Compound & Space group & Case & Method & Remark & Result \\
\hline
perovskite SrHfS3 & Pnma & F on S's site, site 4c at 0.48 0.25 0.59, in the growth that favours it most & r2SCAN with HSE06 band edges & - & formation energy E_f of the defect with charge +1 for a Fermi level at the top of the valence band -1.34 eV; formation energy E_f of the defect with charge 0 for a Fermi level at the top of the valence band 0.97 eV \\
Sc5YN6 & C2/m & N self-interstitial, defect formation energy minimized over growth conditions & r2SCAN with HSE06 band edges & further charges may be stable & formation energy E_f of the defect with charge +3 for a Fermi level at the top of the valence band 3.62 eV; formation energy E_f of the defect with charge +2 for a Fermi level at the top of the valence band 3.60 eV; formation energy E_f of the defect with charge +1 for a Fermi level at the top of the valence band 3.68 eV; formation energy E_f of the defect with charge 0 for a Fermi level at the top of the valence band 4.21 eV; formation energy E_f of the defect with charge -1 for a Fermi level at the top of the valence band 4.58 eV \\
C21H14BrClN2 & P-1 & F at the Cl position, equilibrated with the crystal's decomposition phases & r2SCAN+rVV10 with HSE06 band edges & - & formation energy E_f of the defect with charge 0 for a Fermi level at the top of the valence band -0.07 eV \\
cooperite (PtS) & - & Br at the S position, defect formation energy minimized over growth conditions & r2SCAN with HSE06 band edges & further charges may be stable & formation energy E_f of the defect with charge +1 for a Fermi level at the top of the valence band 1.17 eV; formation energy E_f of the defect with charge 0 for a Fermi level at the top of the valence band 2.80 eV \\
wurtz-stannite CdAg2SiS4 & - & N at the S position, 2a position (0, 0.39, 0.87), optimal growth conditions for forming this defect & r2SCAN with HSE06 band edges & - & formation energy E_f of the defect with charge +1 for a Fermi level at the top of the valence band 3.33 eV; formation energy E_f of the defect with charge 0 for a Fermi level at the top of the valence band 2.87 eV; formation energy E_f of the defect with charge -1 for a Fermi level at the top of the valence band 3.59 eV \\
Ir3Ta2MgSb3 & Cc & Mg vacancy, defect formation energy minimized over growth conditions & r2SCAN with HSE06 band edges & - & formation energy E_f of the defect with charge 0 for a Fermi level at the top of the valence band 1.89 eV; formation energy E_f of the defect with charge -1 for a Fermi level at the top of the valence band 1.95 eV; formation energy E_f of the defect with charge -2 for a Fermi level at the top of the valence band 2.17 eV \\
Ag2HfF6 & P-62m & S on F's site, site 3g at 0.66 0 0.5, in the growth that favours it most & r2SCAN with HSE06 band edges & - & formation energy E_f of the defect with charge 0 for a Fermi level at the top of the valence band 3.27 eV; formation energy E_f of the defect with charge -1 for a Fermi level at the top of the valence band 5.81 eV \\
Nb3HfO6 & R-3 & N at the O position, at (0.02, 0.2, 0.67), Wyckoff 18f, defect E_form minimized over allowed chemical potentials & r2SCAN with HSE06 band edges & further charges may be stable & formation energy E_f of the defect with charge -1 for a Fermi level at the top of the valence band 2.05 eV \\